compound & symmetry & functional & formation energy [eV/atom] \\
\hline
Ba5OS4 & No. 79 & r2SCAN meta-GGA & -2.43 \\